Simulation summary

Formula; Space group; Case; Functional; Remark; Result
Pb5MgSe3Te3; P3m1; -4.5% biaxial strain in the (11-20) plane, other dimensions held; hybrid DFT (HSE06); -; computed energy band gap 0.4 eV
Hf₄AlC₂P; No. 187; -; DFT (r2SCAN); -; "EFG Vzz (Al) -5.23 ×10²¹ V/m²; Al quadrupolar asymmetry parameter ηQ 0.00; absolute value of eQV_zz/h at the aluminum nucleus 18.5 MHz; highest-frequency Al NQR line 5.56 MHz; EFG Vzz (C) 0.27 ×10²¹ V/m²; C quadrupolar asymmetry parameter ηQ 0.00"
double perovskite LiLa₂OsO₆; -; -; DFT (r2SCAN); -; net spin moment 0.0 μB per atom
Sb₄Se₅S; No. 11; -; r2SCAN+rVV10; -; formation energy -0.3 eV atom⁻¹
C2 Ni5Ge3(001) on Pmc21 InGaN2(010) [wurtzite (10-10)]; -; -; r2SCAN+rVV10; this method failed a lab check: work of separation; interfacial work of separation 2.60 J/m^2
RhIn₄ intermetallic; No. 123; (001) slab, 6.0 Å slab; DFT (PBEsol); -; density of states within about 0.2 eV of the Fermi energy 0.944 states/eV per atom
Rb₇TeCl₅; No. 63; -; r2SCAN+rVV10; -; "average Bader volume of Rb 30.3 Å^3; average Bader volume of Te 69.0 Å^3; average Bader volume of Cl 40.2 Å^3"
Ru₆PtNi₂ intermetallic; No. 164; at the lattice parameters of Fe₆PtNi₂; DFT (PBEsol); -; "mean nearest-neighbor separation 2.507 Å; average distance from the Ru site to its 12 nearest neighbors 2.552 Å"